LaAu (Pnma) | HSE06 | volume of the conventional unit cell 222.6 Å³ | number of atoms in the cell 8
NbVO₅ (Pmn2₁) | PBE+U | unit cell volume (Z = 2) 189.5 Å³
Al₂PAs (P3m1) | PBE | cell volume 88.61 Å³ | number of formula units Z 1
AlZr₄InC₂ (P6̄m2) | LDA | unit cell volume 137.3 Å³ | number of formula units Z 1
YPt6B2 (P6/mmm) | PBEsol | volume of the conventional unit cell (9 atoms) 144.7 Å³ | volume per atom 16.08 Å³
Fe₃TiO₆ (R3) | r²SCAN | cell volume V (hexagonal axes) 304.2 Å³ | number of atoms in the cell 30
Ta₂Nb₃As₅ (C2/m) | r²SCAN | unit cell volume 376.4 Å³ | number of formula units Z 2
Cd₄ZnO₅ (I4/mmm) | MACE-MPA-0 (machine-learned potential) | cell volume 259.9 Å³ | number of formula units Z 2 | volume per atom 12.99 Å³
HfMoTi₂N₄ (Pmm2) | OFR2 | unit cell volume (Z = 1) 80.34 Å³ | volume per atom 10.04 Å³
MgCdHg₂Te₄ (Pmm2) | PBEsol | cell volume (8 atoms) 275.7 Å³
Nb₂Al (I4/mmm) | PET-OMat-S (machine-learned potential) | cell volume (Z = 2) 106.1 Å³
CdSnSSe (R3̄m) | PBEsol | unit cell volume (hexagonal axes, Z = 6) 552.6 Å³
BaSrPdZn (R3m) | PBEsol | volume of the unit cell (hexagonal axes) 407.0 Å³ | number of formula units Z 3 | volume per atom 33.92 Å³
Ag₂TeI₆ (P3̄1m) | vdW-DF3-opt1 | volume of the conventional unit cell (9 atoms) 313.9 Å³
In₃Ga₂Al₃N₈ (Cm) | PBEsol | unit-cell volume 398.5 Å³ | number of atoms in the cell 32 | volume per atom 12.45 Å³
C₃H₉ClSi (P2₁/m) | r2SCAN+D3(BJ) | cell volume V (Z = 2) 303.6 Å³
BiSb (Pnma) | r2SCAN+D4 | unit cell volume 267.0 Å³ | number of atoms in the cell 8
CaGeSe₂ (Pm) | r2SCAN+rVV10 | unit cell volume 100.2 Å³ | number of atoms in the cell 4 | volume per atom 25.05 Å³
CsYCdSe₃ (Cmcm) | PBEsol | conventional cell volume (Z = 4) 733.3 Å³
W₃MoO₁₂ (P4/mmm) | MACE-MPA-0 (machine-learned potential) | cell volume V 229.9 Å³ | number of formula units Z 1
TaCu₃ (P4/mmm) | HSE06 | cell volume V 55.41 Å³ | number of formula units Z 1
Ti₂RhAl₅ (C2/m) | TM | unit cell volume 243.7 Å³ | number of atoms in the cell 16 | volume per atom 15.23 Å³
Ba₃Ca₃Bi₂SbH₃ (R32) | AM05 | unit cell volume (hexagonal axes) 1021 Å³ | number of atoms in the cell 36
Na3OCl (Pm-3m) | r²SCAN | unit cell volume 89.10 Å³ | number of formula units Z 1